Calculated properties

Boltzmann equation in the hybrid HSE06 gives SrTe3O8 (space group C2/c, monoclinic) (temperature: 300) an average lattice thermal conductivity at 300 K from the Boltzmann transport equation (HSE06) of 4.32 W/m·K, a smallest eigenvalue of κ_lat (HSE06, phonon BTE, T = 300 K) of 2.91 W/m·K, a max/min LTC anisotropy at 300 K (DFT-HSE06 + BTE) of 2.25, a mean ratio of phonon linewidth to phonon frequency at 300 K from the Boltzmann equation with HSE06 force constants of 1.50 % and a proportion of lattice thermal conductivity due to interband phonon tunnelling at 300 K (Boltzmann transport, HSE06) of 6.73 %.